Calculated properties

monoclinic Mg12Au2Ga5 (C2/m, monoclinic); r²SCAN; energy above hull: 84 meV/atom; cohesive energy: 2.38 eV/atom; states at Fermi level: 0.32 per eV per atom; unenhanced Sommerfeld coefficient: 14.1 mJ/(mol K²); density: 4.56 g/cm³; formation energy with spin-orbit coupling: -0.203 eV/atom
Li4Ba3Bi4 (Immm); r²SCAN+rVV10; energy above hull: 0.0 meV/atom; cohesive energy: 3.08 eV/atom; states at Fermi level: 0.14 per eV per atom; unenhanced Sommerfeld coefficient: 3.5 mJ/(mol K²); density: 6.40 g/cm³; formation energy with spin-orbit coupling: -0.942 eV/atom
tetragonal Zr2MoNi (P4/mmm, tetragonal); r²SCAN; energy above hull: 94 meV/atom; cohesive energy: 5.60 eV/atom; states at Fermi level: 0.82 per eV per atom; unenhanced Sommerfeld coefficient: 7.72 mJ/(mol K²); density: 8.01 g/cm³
rhombohedral EuSn2P2 (R-3m, rhombohedral); r²SCAN+rVV10; energy above hull: 0.0 meV/atom; cohesive energy: 3.93 eV/atom; states at Fermi level: 0.11 per eV per atom; unenhanced Sommerfeld coefficient: 1.30 mJ/(mol K²); density: 6.03 g/cm³; formation energy with spin-orbit coupling: -0.645 eV/atom
L10 PdZn; r²SCAN; energy above hull: 0.0 meV/atom; cohesive energy: 3.38 eV/atom; states at Fermi level: 0.20 per eV per atom; unenhanced Sommerfeld coefficient: 0.96 mJ/(mol K²); density: 10.25 g/cm³
orthorhombic CrFeAlB2 (Amm2, orthorhombic); r²SCAN; energy above hull: 16 meV/atom; cohesive energy: 5.16 eV/atom; states at Fermi level: 0.15 per eV per atom; unenhanced Sommerfeld coefficient: 1.80 mJ/(mol K²); density: 5.64 g/cm³
orthorhombic MgIr2Si (Cmcm, orthorhombic); r²SCAN; energy above hull: 61 meV/atom; cohesive energy: 5.75 eV/atom; states at Fermi level: 0.62 per eV per atom; unenhanced Sommerfeld coefficient: 5.88 mJ/(mol K²); density: 12.72 g/cm³; formation energy with spin-orbit coupling: -0.574 eV/atom
Y6P5Br (C2/m); r²SCAN; energy above hull: 0.0 meV/atom; cohesive energy: 5.44 eV/atom; states at Fermi level: 0.27 per eV per atom; unenhanced Sommerfeld coefficient: 7.7 mJ/(mol K²); density: 4.58 g/cm³
Ni3In2Te2 (R-3m); r²SCAN; energy above hull: 136 meV/atom; cohesive energy: 3.47 eV/atom; states at Fermi level: 0.49 per eV per atom; unenhanced Sommerfeld coefficient: 8.12 mJ/(mol K²); density: 8.16 g/cm³; formation energy with spin-orbit coupling: -0.134 eV/atom
tetragonal Y2Pd4ZnSn3 (P-4m2, tetragonal); r²SCAN; energy above hull: 86 meV/atom; cohesive energy: 4.32 eV/atom; states at Fermi level: 0.51 per eV per atom; unenhanced Sommerfeld coefficient: 12.1 mJ/(mol K²); density: 8.23 g/cm³; formation energy with spin-orbit coupling: -0.724 eV/atom
tetragonal Sr8PdRh3O16 (I-4, tetragonal); r²SCAN; energy above hull: 6 meV/atom; cohesive energy: 5.04 eV/atom; states at Fermi level: 0.20 per eV per atom; unenhanced Sommerfeld coefficient: 13.2 mJ/(mol K²); density: 5.91 g/cm³
ZrPd5P (P4/mmm); r²SCAN; energy above hull: 0.0 meV/atom; cohesive energy: 4.95 eV/atom; states at Fermi level: 0.36 per eV per atom; unenhanced Sommerfeld coefficient: 6.02 mJ/(mol K²); density: 9.91 g/cm³
tetragonal La2Ru3RhGe4 (P-4m2, tetragonal); r²SCAN; energy above hull: 0.0 meV/atom; cohesive energy: 5.58 eV/atom; states at Fermi level: 0.41 per eV per atom; unenhanced Sommerfeld coefficient: 9.6 mJ/(mol K²); density: 8.61 g/cm³
ScZn3 (Pnma); r²SCAN; energy above hull: 0.0 meV/atom; cohesive energy: 2.47 eV/atom; states at Fermi level: 0.43 per eV per atom; unenhanced Sommerfeld coefficient: 4.04 mJ/(mol K²); density: 6.18 g/cm³
trigonal Rb2CoBeH6 (P-3m1, trigonal); r²SCAN; energy above hull: 0.0 meV/atom; cohesive energy: 2.68 eV/atom; states at Fermi level: 0.17 per eV per atom; unenhanced Sommerfeld coefficient: 4.0 mJ/(mol K²); density: 3.22 g/cm³
tetragonal BaMg9Zn2 (I41/amd, tetragonal); r²SCAN; energy above hull: 0.0 meV/atom; cohesive energy: 1.81 eV/atom; states at Fermi level: 0.35 per eV per atom; unenhanced Sommerfeld coefficient: 9.7 mJ/(mol K²); density: 2.85 g/cm³
tetragonal Cu3Au12Al (P4/mmm, tetragonal); r²SCAN; energy above hull: 36 meV/atom; cohesive energy: 3.58 eV/atom; states at Fermi level: 0.31 per eV per atom; unenhanced Sommerfeld coefficient: 11.5 mJ/(mol K²); density: 16.45 g/cm³; formation energy with spin-orbit coupling: -0.071 eV/atom
hexagonal Ba2Pd6As3 (P-62m, hexagonal); r²SCAN; energy above hull: 52 meV/atom; cohesive energy: 4.11 eV/atom; states at Fermi level: 0.24 per eV per atom; unenhanced Sommerfeld coefficient: 6.2 mJ/(mol K²); density: 8.28 g/cm³
tetragonal W8Mn (I4/mmm, tetragonal); r²SCAN; energy above hull: 84 meV/atom; cohesive energy: 7.36 eV/atom; states at Fermi level: 0.51 per eV per atom; unenhanced Sommerfeld coefficient: 10.71 mJ/(mol K²); density: 18.04 g/cm³; formation energy with spin-orbit coupling: 0.088 eV/atom
La3Rh3Bi4 (I-43d); r²SCAN+rVV10; energy above hull: 22 meV/atom; cohesive energy: 4.85 eV/atom; states at Fermi level: 0.73 per eV per atom; unenhanced Sommerfeld coefficient: 17.2 mJ/(mol K²); density: 10.13 g/cm³; formation energy with spin-orbit coupling: -0.799 eV/atom
tetragonal V4CrPt5 (P4/mmm, tetragonal); r²SCAN; energy above hull: 35 meV/atom; cohesive energy: 5.66 eV/atom; states at Fermi level: 0.61 per eV per atom; unenhanced Sommerfeld coefficient: 14.4 mJ/(mol K²); density: 14.37 g/cm³; formation energy with spin-orbit coupling: -0.597 eV/atom
tetragonal HfPd8 (I4/mmm, tetragonal); r²SCAN; energy above hull: 0.0 meV/atom; cohesive energy: 4.80 eV/atom; states at Fermi level: 0.82 per eV per atom; unenhanced Sommerfeld coefficient: 17.37 mJ/(mol K²); density: 12.4 g/cm³; formation energy with spin-orbit coupling: -0.452 eV/atom
tetragonal FePd2Ag (P4/mmm, tetragonal); r²SCAN; energy above hull: 0.0 meV/atom; cohesive energy: 4.07 eV/atom; states at Fermi level: 0.38 per eV per atom; unenhanced Sommerfeld coefficient: 3.60 mJ/(mol K²); density: 10.39 g/cm³
Ca4S3 (R-3m); r²SCAN+rVV10; energy above hull: 43 meV/atom; cohesive energy: 4.67 eV/atom; states at Fermi level: 0.18 per eV per atom; unenhanced Sommerfeld coefficient: 2.94 mJ/(mol K²); density: 2.36 g/cm³
Zr5Mo (C2/m); r²SCAN; energy above hull: 59 meV/atom; cohesive energy: 5.65 eV/atom; states at Fermi level: 1.18 per eV per atom; unenhanced Sommerfeld coefficient: 16.68 mJ/(mol K²); density: 7.00 g/cm³
tetragonal NiRh5Ga4 (P4/mmm, tetragonal); r²SCAN; energy above hull: 38 meV/atom; cohesive energy: 4.91 eV/atom; states at Fermi level: 0.37 per eV per atom; unenhanced Sommerfeld coefficient: 8.8 mJ/(mol K²); density: 10.63 g/cm³
hexagonal ScMg15 (P-6m2, hexagonal); r²SCAN; energy above hull: 6 meV/atom; cohesive energy: 1.86 eV/atom; states at Fermi level: 0.45 per eV per atom; unenhanced Sommerfeld coefficient: 17.0 mJ/(mol K²); density: 1.87 g/cm³
orthorhombic MoPt2Ge2Si (Pmc21, orthorhombic); r²SCAN; energy above hull: 8 meV/atom; cohesive energy: 5.36 eV/atom; states at Fermi level: 0.20 per eV per atom; unenhanced Sommerfeld coefficient: 2.88 mJ/(mol K²); density: 11.78 g/cm³; formation energy with spin-orbit coupling: -0.442 eV/atom
Nb2Rh3Pd3 (Pmmm); r²SCAN; energy above hull: 39 meV/atom; cohesive energy: 5.66 eV/atom; states at Fermi level: 0.47 per eV per atom; unenhanced Sommerfeld coefficient: 8.80 mJ/(mol K²); density: 11.37 g/cm³
ErV2Al20 (Fd-3m); r²SCAN; energy above hull: 0.0 meV/atom; states at Fermi level: 0.34 per eV per atom; unenhanced Sommerfeld coefficient: 18.6 mJ/(mol K²); density: 3.62 g/cm³
tetragonal ZrPd9Ag2 (P4/mmm, tetragonal); r²SCAN; energy above hull: 29 meV/atom; cohesive energy: 4.35 eV/atom; states at Fermi level: 0.75 per eV per atom; unenhanced Sommerfeld coefficient: 21.1 mJ/(mol K²); density: 11.17 g/cm³
orthorhombic Sr3Au7Ge4 (Imm2, orthorhombic); r²SCAN; energy above hull: 26 meV/atom; cohesive energy: 3.74 eV/atom; states at Fermi level: 0.28 per eV per atom; unenhanced Sommerfeld coefficient: 9.4 mJ/(mol K²); density: 10.8 g/cm³; formation energy with spin-orbit coupling: -0.542 eV/atom